DFT results

compound, space group, theory, result
AlB12H12, P-1, r2SCAN+rVV10, unit cell volume 450.5 Å³; number of atoms in the cell 50; volume per atom 9.010 Å³
SiC, "P3m1, #156", PET-OMAD-S (machine-learned potential), volume of the unit cell (10 atoms) 103.5 Å³
BiPS4, Ibca, optB86b-vdW, unit cell volume 2274 Å³; number of atoms in the cell 96; volume per atom 23.69 Å³
Zn2SnGeAs4, "I-4, #82", HSE06 hybrid DFT, conventional cell volume (16 atoms) 386.2 Å³
AgGaSe2, P-4m2, r2SCAN+D4, cell volume V 97.93 Å³; number of atoms in the cell 4
YMnScAlO6, "P31m, #157", r2SCAN meta-GGA, unit-cell volume 337.5 Å³; number of formula units Z 3
Ta2W3Ti2, "R-3m, #166", r2SCAN meta-GGA, unit-cell volume (hexagonal axes) 346.7 Å³; number of atoms in the cell 21; volume per atom 16.51 Å³
BaPbTi2O6, "Pmm2, #25", DFT (PBEsol), unit-cell volume (10 atoms) 125.6 Å³; volume per atom 12.56 Å³
In3Al2N2P3, "R3m, #160", r2SCAN+D4, unit cell volume (hexagonal axes) 573.3 Å³; number of atoms in the cell 30
BaSrFe2O6, "R-3m, #166", r2SCAN+U, volume of the unit cell (hexagonal axes) 755.4 Å³; number of formula units Z 6
NbSiCSn, R3m, DFT-LDA, volume of the conventional unit cell (hexagonal axes) 390.9 Å³; number of formula units Z 6
Mg4Rh2Ag3, "P-3m1, #164", r2SCAN meta-GGA, unit cell volume 146.5 Å³; number of atoms in the cell 9; volume per atom 16.28 Å³